Calculations on Y3Zn9In2 (space group Immm, orthorhombic) with DFT-r2SCAN yield a nearest neighbours (Zn–Zn) of 2.47 Å, a nearest neighbours (Zn–In) of 2.66 Å and a nearest neighbours (Y–Zn) of 3.02 Å.